DFT results

DFT (r2SCAN) run on NbRh2Au (Pmmn, No. 59) finished: average net Bader charge per Nb atom = 1.50 e, average net Bader charge per Rh atom = -0.43 e, average net Bader charge per Au atom = -0.64 e
DFT (r2SCAN) run on Pd7Bi (Fm-3m, No. 225) finished: L* = 83, CIELAB a* = 3, b* value = 3, C*_ab = 4
PET-OMat-S (machine-learned potential) run on BaSrPdAg (Amm2, No. 38), +1% (001) biaxial strain finished: lowest zone-center optical phonon frequency (negative if imaginary) = 59.98 1/cm
DFT (r2SCAN) run on fluorite-type platinum dialuminide, uniaxial strain ε = -1.2% along [001] finished: lowest zone-center optical phonon frequency (negative if imaginary) = 238.8 1/cm
hybrid DFT (HSE06) run on MnBeZn2O4 (I-42m, No. 121), uniaxial strain ε = -1.6% along [110] finished: lattice parameter a = 4.448 angstrom, unit-cell edge length c = 8.589 angstrom, D_calc = 5.057 g/cm³, avg. NN distance r_NN = 1.788 angstrom, shortest Zn–neighbor distance in the first coordination shell = 1.972 angstrom, longest Zn–neighbour distance in the first coordination sphere = 1.972 angstrom
hybrid DFT (HSE06) run on Cd4ZnTe5 (R3m), Te on Zn's site finished: double acceptor level (2-/-) above E_v = 1.45 eV, double acceptor level (2-/-) below E_c = 0.12 eV
r2SCAN+SOC run on Fe5Zn3 (Cmmm) finished: total spin magnetisation (μ₀M_spin) = 1.51 T
r2SCAN+rVV10 with HSE06 band edges run on Ta2Sb2S7 (Imm2), Sb vacancy, in the growth that favours it most (remark: further charges may be stable) finished: defect formation energy with E_F halfway between the VBM and CBM = 0.57 eV